According to DFT (LDA), HgGeS [P3m1, No. 156] (+1.2% biaxial strain in the (0001) plane) (remark: doubtful: it relaxed to a cell whose proportions differ from the given one's by over 8%) has a lowest ω_opt(Γ) (< 0 if imaginary) of 31.07 cm⁻¹.